Computed values

MoCrP2 in Pmn2_1; r2SCAN meta-GGA; volume of the conventional unit cell: 112.5 Å³; number of formula units Z: 2
CaPb in P4/mmm; PET-OMat-S (machine-learned potential); volume of the conventional unit cell: 60.37 Å³; number of atoms in the cell: 2
Y2AuGe in Amm2; DFT (PBEsol); volume of the conventional unit cell (Z = 2): 183.9 Å³; volume per atom: 22.99 Å³
ordered Mg0.125Zn0.875Te in I-42m; PET-OMAD-S (machine-learned potential); volume of the conventional unit cell (32 atoms): 916.5 Å³
Cd6Se3Te2S in Cm; Stillinger-Weber (force field); volume of the conventional unit cell: 699.4 Å³; number of formula units Z: 2; volume per atom: 29.14 Å³
InGa4P2N2Sb in Cm; PET-OMAD-S (machine-learned potential); volume of the conventional unit cell (20 atoms): 365.7 Å³
beta-tungsten monoboride; HSE03; volume of the conventional unit cell (8 atoms): 82.31 Å³
HfTa2O4 in I41/amd; r2SCAN+D3(BJ); volume of the conventional unit cell: 306.3 Å³; number of atoms in the cell: 28; volume per atom: 10.94 Å³
Ba4Mg3Cd in Im-3m; PET-OMat-S (machine-learned potential); volume of the conventional unit cell: 659.0 Å³; number of formula units Z: 2
Sc2Si4O11 in P-1; rVV10; volume of the conventional unit cell: 249.8 Å³; number of atoms in the cell: 17
Cu3FeO6 in Cmmm; r2SCAN+U; volume of the conventional unit cell (Z = 2): 196.8 Å³
TaW3 in Fm-3m; DFT (PBEsol); volume of the conventional unit cell: 257.4 Å³; number of atoms in the cell: 16; volume per atom: 16.09 Å³
Mg3BeSe4 in P-43m; SOGGA; volume of the conventional unit cell: 187.4 Å³; number of atoms in the cell: 8
RbKFe2Si2O8 in P21; r2SCAN+U+rVV10; volume of the conventional unit cell: 423.4 Å³; number of atoms in the cell: 28
TaW2Ti in Imm2; r2SCAN+SOC; volume of the conventional unit cell (8 atoms): 131.8 Å³
In4Te2SeS in P3m1; PET-OMat-S+D3(BJ) (machine-learned potential); volume of the conventional unit cell: 252.3 Å³; number of formula units Z: 1
SrCdOTe in P6_3mc; HISS; volume of the conventional unit cell (Z = 2): 206.3 Å³
TaSiGe in P3_112; mBEEF; volume of the conventional unit cell: 133.4 Å³; number of formula units Z: 3; volume per atom: 14.83 Å³
Sc6MgZnO2 in Fm-3m; DFT (PBEsol); volume of the conventional unit cell: 670.7 Å³; number of formula units Z: 4
CaAl2Ge2 in P-3m1; r2SCAN meta-GGA; volume of the conventional unit cell: 107.4 Å³; number of formula units Z: 1
Nb6MoMn in Cmmm; r2SCAN meta-GGA; volume of the conventional unit cell: 267.6 Å³; number of formula units Z: 2
LaScGa2 in Cmmm; HISS; volume of the conventional unit cell: 179.9 Å³; number of atoms in the cell: 8
SrCaTi2O6 in P4/mmm; rigid-ion Morse (force field); volume of the conventional unit cell: 117.3 Å³; number of formula units Z: 1
chalcopyrite BeSnAs2 in I-42d; optB86b-vdW; volume of the conventional unit cell (Z = 4): 356.5 Å³; volume per atom: 22.28 Å³